## monoclinic CoPdTe4 (space group #10)
LDA results
unit cell volume: 133.6 Å³
number of formula units Z: 1

## tetragonal MgIn2SiP4 (space group #121)
r2SCAN+rVV10 results
unit cell volume: 368.5 Å³
number of atoms in the cell: 16
volume per atom: 23.03 Å³

## monoclinic SnPtSe4 (space group #12)
r2SCAN+rVV10 results
unit cell volume (12 atoms): 291.8 Å³

## body-centered cubic Ag3PO4
PBEsol results
unit cell volume (16 atoms): 213.4 Å³

## La2AlAs3 (space group P-6m2)
PBEsol results
unit cell volume: 152.4 Å³
number of formula units Z: 1

## triclinic InGa3Se5 (space group #1)
r2SCAN+rVV10 results
unit cell volume: 479.0 Å³
number of formula units Z: 2

## orthorhombic TiTe2 (space group #60)
r2SCAN results
unit cell volume: 331.4 Å³
number of formula units Z: 4
volume per atom: 27.62 Å³

## SiPOF5 (space group Cm)
HSE06+D3 results
unit cell volume (Z = 2): 260.3 Å³

## rhombohedral CsPbBr3 (space group #167)
PBEsol+D3(BJ) results
unit cell volume (hexagonal axes, Z = 6): 1126 Å³

## tetragonal NbAs (space group #109)
LDA results
unit cell volume (8 atoms): 135.2 Å³
volume per atom: 16.90 Å³

## rhombohedral ScI3Cl6 (space group #148)
r2SCAN+rVV10 results
unit cell volume (hexagonal axes): 942.3 Å³
number of atoms in the cell: 30
volume per atom: 31.41 Å³

## Pb5S2Se2Te (space group C2/m)
PBEsol results
unit cell volume (20 atoms): 567.3 Å³

## monoclinic Mo4S5Se3 (space group #6)
PET-MAD-S 1.6+D3(BJ) (machine-learned potential) results
unit cell volume: 227.1 Å³
number of atoms in the cell: 12
volume per atom: 18.92 Å³

## trigonal Cs2InScS4 (space group #164)
PBEsol results
unit cell volume: 203.9 Å³
number of formula units Z: 1

## tetragonal Al4P3Bi (space group #121)
PBEsol+D3(BJ) results
unit cell volume: 355.6 Å³
number of atoms in the cell: 16

## orthorhombic W2MoVS8 (space group #25)
PBE+D3(BJ) results
unit cell volume: 204.5 Å³
number of atoms in the cell: 12
volume per atom: 17.04 Å³